Calculated properties

| crystal | space group | functional | result |
|---|---|---|---|
| Ti4Co3Zn | Pmmm | DFT-r2SCAN | elastic constant (C11) 230 GPa; elastic constant (C12) 107 GPa; elastic constant (C13) 101 GPa; elastic constant (C22) 268 GPa; elastic constant (C23) 69.4 GPa; elastic constant (C33) 275 GPa |
| orthorhombic K₂MnS₂ | Ibam | r²SCAN+rVV10 | elastic constant (C44) 7.3 GPa; elastic constant (C55) 16.6 GPa; elastic constant (C66) 9.2 GPa |
| monoclinic BaSrGeSe₄ | P2₁/m | r²SCAN+rVV10 | elastic constant (C44) 17.9 GPa; elastic constant (C55) 25.0 GPa; elastic constant (C66) 5.1 GPa; elastic constant (C15) -13.7 GPa; elastic constant (C25) 1.7 GPa; elastic constant (C35) 7.9 GPa |
| tetragonal LuCo₄B₄ | P4₂/nmc | DFT-r2SCAN | elastic constant (C11) 443 GPa; elastic constant (C12) 162 GPa; elastic constant (C13) 119 GPa; elastic constant (C33) 495 GPa; elastic constant (C44) 73.0 GPa; elastic constant (C66) 151 GPa |
| monoclinic BiTi₄S₈ | C2 | DFT-r2SCAN | elastic constant (C46) -5.2 GPa |
| monoclinic TaOI₂ | C2/m | r²SCAN+rVV10 | elastic constant (C11) 29.5 GPa; elastic constant (C12) 5.4 GPa; elastic constant (C13) 19.3 GPa; elastic constant (C22) 362 GPa; elastic constant (C23) 5.1 GPa; elastic constant (C33) 103 GPa |
| monoclinic BaCa₂CoF₈ | P2/m | r²SCAN+U | elastic constant (C44) 28.1 GPa; elastic constant (C55) 18.0 GPa; elastic constant (C66) 35.9 GPa; elastic constant (C15) -0.7 GPa; elastic constant (C25) 3.7 GPa; elastic constant (C35) -4.0 GPa |
| monoclinic BaPd(PO₄)₂ | C2/m | DFT-r2SCAN | elastic constant (C44) 37.2 GPa; elastic constant (C55) 37.6 GPa; elastic constant (C66) 42.5 GPa; elastic constant (C15) -14.2 GPa; elastic constant (C25) -14.3 GPa; elastic constant (C35) -20.0 GPa |
| Ca2Pt2Al3Sn | Cm | DFT-r2SCAN | elastic constant (C46) 0.9 GPa |
| orthorhombic CsGaCl₄ | Pnma | r²SCAN+rVV10 | elastic constant (C44) 3.9 GPa; elastic constant (C55) 8.2 GPa; elastic constant (C66) 1.3 GPa |
| triclinic C₁₅H₁₄Cl₂CuN₆O₂ | P1̄ | r²SCAN+rVV10 | elastic constant (C45) -0.7 GPa; elastic constant (C46) -0.8 GPa; elastic constant (C56) 0.4 GPa |
| monoclinic NiCo₂O₆ | C2/m | r²SCAN+U+rVV10 | elastic constant (C44) 71.3 GPa; elastic constant (C55) 91.2 GPa; elastic constant (C66) 69.8 GPa; elastic constant (C15) 68.9 GPa; elastic constant (C25) 37.4 GPa; elastic constant (C35) 85.2 GPa |
| tetragonal YMg₄Au₂ | P4₂/mnm | DFT-r2SCAN | elastic constant (C11) 77.4 GPa; elastic constant (C12) 41.6 GPa; elastic constant (C13) 67.9 GPa; elastic constant (C33) 84.5 GPa; elastic constant (C44) 41.3 GPa; elastic constant (C66) 29.9 GPa |
| monoclinic Mo₅C₂ | C2/c | DFT-r2SCAN | elastic constant (C46) -9.8 GPa |
| monoclinic CsRbSnTeS₂ | C2/m | r²SCAN+rVV10 | elastic constant (C11) 29.8 GPa; elastic constant (C12) 5.3 GPa; elastic constant (C13) 13.0 GPa; elastic constant (C22) 35.6 GPa; elastic constant (C23) 1.1 GPa; elastic constant (C33) 32.6 GPa |
| hexagonal Ti₄AlC₂Sb | P6̄m2 | DFT-r2SCAN | elastic constant (C11) 275 GPa; elastic constant (C12) 94.6 GPa; elastic constant (C13) 72.7 GPa; elastic constant (C33) 277 GPa; elastic constant (C44) 105 GPa |